Simulation summary

At the HSE06 level, a (001)-oriented surface of Ge(SeO<sub>3</sub>)<sub>2</sub> (space group P2<sub>1</sub>/c) (O-terminated, with Se beneath, from the bulk band edges) shows an E<sub>vac</sub> − E<sub>CBM</sub> of 2.25 eV.